Calculated properties

Hf4CoGa3 in Pmm2 / r²SCAN / sizes of spin moments (with spin-orbit coupling, Co): 1.18 μB
AgPuF6 in P-31c / r²SCAN+U / sizes of spin moments (with spin-orbit coupling, Pu): 2.65 μB / net spin moment (with spin-orbit coupling): 2.85 μB per formula unit
RhPt4 in R-3m / r²SCAN / sizes of spin moments (with spin-orbit coupling, Rh): 0.95 μB
FrNiPdF5 in Imma / r²SCAN+U / sizes of spin moments (with spin-orbit coupling, Ni): 1.74 μB
SrAl3AmO7 in Cmm2 / r²SCAN / sizes of spin moments (with spin-orbit coupling, Am): 5.25 μB
Na2AmCl6 in P42/mnm / r²SCAN+rVV10 / sizes of spin moments (with spin-orbit coupling, Am): 4.87 μB
Pb5Mn3Cl16 in Cm / r²SCAN+U+rVV10 / sizes of spin moments (with spin-orbit coupling, Mn): 4.50 μB / net spin moment (with spin-orbit coupling): 5.00 μB per formula unit
K2CdNpS4 in P2/m / r²SCAN+rVV10 / sizes of spin moments (with spin-orbit coupling, Np): 2.78 μB